Computed values

r2SCAN+rVV10 gives NaC₆O₂Br₄ (P2₁/c) a volume of the conventional unit cell (Z = 2) of 454.5 Å³.

r2SCAN+U predicts that NiMn₂Ti₃(PO₄)₆ (R3) has a volume of the conventional unit cell (hexagonal axes, Z = 3) of 1331 Å³.

rev-vdW-DF2 gives In2Ga4SeS5 (Cm) a unit-cell volume (Z = 2) of 575.8 Å³.

r²SCAN predicts that LiAcMgPt₂ (I4̄m2) has a cell volume of 211.3 Å³, a number of formula units Z of 2 and a volume per atom of 21.13 Å³.

PBE gives BiGaO₃ (Pm3̄m) a cell volume of 59.28 Å³ and a number of atoms in the cell of 5.

PET-OMat-S (machine-learned potential) gives Cu₆Ru₆NbIr₃ (P3m1) a unit cell volume (16 atoms) of 219.0 Å³.

r2SCAN+U+rVV10 gives NiNbF₈ (P1) a conventional cell volume (Z = 8) of 1025 Å³.

PBE+D3(BJ) gives LaOBiTe₂ (P4/nmm) a unit cell volume (10 atoms) of 286.1 Å³.

PBEsol+SOC predicts that zinc-blende InP has a conventional cell volume of 202.9 Å³ and a number of atoms in the cell of 8.

r2SCAN+rVV10 predicts that Na₃ScBr₆ (P3̄1c) has a volume of the unit cell (20 atoms) of 580.2 Å³ and a volume per atom of 29.01 Å³.

r²SCAN gives Mn₄CuAl₅ (P4/mmm) a unit cell volume of 133.3 Å³ and a number of formula units Z of 1.

HSE06+D3 predicts that Ag₂HfBr₆ (P3̄1m) has a cell volume of 272.0 Å³ and a number of formula units Z of 1.

optB88-vdW gives RuB (P-6m2) a unit cell volume (2 atoms) of 20.52 Å³.

r²SCAN predicts that tetragonal CsN₃ has a volume of the unit cell of 349.3 Å³ and a number of atoms in the cell of 16.

r2SCAN+rVV10 predicts that P₄S₆Br₂ (P1) has a cell volume of 338.4 Å³ and a number of formula units Z of 1.

HSE06 predicts that WGe5C6 (C222) has a unit cell volume of 295.6 Å³ and a number of formula units Z of 2.

HSE06 predicts that Rb₂AuBr (R3̄m) has a unit cell volume (hexagonal axes) of 528.1 Å³ and a number of atoms in the cell of 12.

HSE06 gives chalcopyrite ZnGeP2 (I-42d) a cell volume of 321.8 Å³ and a number of formula units Z of 4.

PBE predicts that LaNiGa₂ (Cmmm) has a unit cell volume (16 atoms) of 321.6 Å³.

AM05 predicts that Sc₂MgZn (P4/mmm) has a conventional cell volume of 82.23 Å³ and a number of formula units Z of 1.

r2SCAN+rVV10 gives Tl2PbGeS4 (Cc) a conventional cell volume (Z = 4) of 853.8 Å³.

PBE predicts that Al₃BP₄ (P4̄3m) has a unit cell volume (8 atoms) of 146.8 Å³.

MACE-MPA-0+D3(BJ) (machine-learned potential) gives Cs₂TeI₆ (Fm3̄m) a unit cell volume of 1631 Å³, a number of formula units Z of 4 and a volume per atom of 45.31 Å³.

PBEsol predicts that Ge₃TaC (Pm3̄m) has a volume of the unit cell (Z = 1) of 75.11 Å³.